According to DFT-PBE, monoclinic Sn₂Ni₃PdSi₂ (Pm) has a conventional cell volume of 127.5 Å³ and a number of atoms in the cell of 8. According to SevenNet-0 (machine-learned potential), tetragonal CdPdSr₂O₄ (P4/mmm) has a conventional cell volume (Z = 1) of 148.6 Å³. At the DFT (LDA) level, triclinic InHg₇S₆Cl₅ (P-1) shows a conventional cell volume (38 atoms) of 899.8 Å³. According to DFT-r2SCAN, TaPt2 (Cmcm) has a conventional cell volume of 193.4 Å³ and a number of formula units Z of 4. At the DFT-PBEsol level, Ta2CoZn (P4/mmm) shows a conventional cell volume of 58.35 Å³, a number of formula units Z of 1 and a volume per atom of 14.59 Å³. According to r2SCAN+rVV10, monoclinic SrBaI₃ (Cm) has a conventional cell volume (Z = 8) of 1671 Å³. At the r2SCAN+U level, trigonal Ru₂MnO₆ (P-31m) shows a conventional cell volume (9 atoms) of 96.75 Å³. According to DFT-r2SCAN, cubic Be₂PtMn (F-43m) has a conventional cell volume (Z = 4) of 188.2 Å³. At the PET-OMat-S (machine-learned potential) level, orthorhombic NbVS₄ (Cmmm) shows a conventional cell volume (Z = 2) of 231.8 Å³. At the DFT-PBEsol level, orthorhombic Sn₄Na₉ (Cmcm) shows a conventional cell volume of 1444 Å³ and a number of atoms in the cell of 52. According to DFT-PBE, orthorhombic In₂PSb (Pmm2) has a conventional cell volume of 498.5 Å³, a number of formula units Z of 4 and a volume per atom of 31.15 Å³. At the DFT-PBE level, trigonal Na₂SeO₃ (P321) (remark: doubtful: the cell isn't fully relaxed) shows a conventional cell volume of 184.9 Å³ and a number of formula units Z of 2. At the DFT-r2SCAN level, orthorhombic SnMn₄Cs₂Te₃ (Amm2) shows a conventional cell volume of 654.6 Å³ and a number of atoms in the cell of 20. At the r2SCAN+rVV10 level, monoclinic AuNaO₂ (C2/m) shows a conventional cell volume of 104.2 Å³ and a number of atoms in the cell of 8. According to DFT-PBEsol, cubic Fe₁₆Ta₆Si₇ (Fm-3m) has a conventional cell volume (116 atoms) of 1361 Å³. At the DFT-HSE06 level, orthorhombic Bi₂O₂S (Pnnm) shows a conventional cell volume (10 atoms) of 178.9 Å³ and a volume per atom of 17.89 Å³.